Computed values

Formula	Space group	Functional	Stiffness coefficient c45 [GPa]	Stiffness coefficient c46 [GPa]	Stiffness coefficient c56 [GPa]
C6H11N2O4P	P-1	r2SCAN+rVV10	0.5	2.0	1.1